Simulation summary

Task: estimate the DFT-r2SCAN result for BaMg<sub>2</sub>O<sub>8</sub>P<sub>2</sub> (R-3).
Answer: volume 12.1 Å³/atom

Q: What does DFT-r2SCAN give for the crystalline CuTc/amorphous HfO<sub>2</sub> interface, with 2 O/nm² at the interface (remark: a learned potential made the glass)?
A: The work function of the parted electrode is 5.270 eV and the unrelaxed work of separation is 2.114 J/m².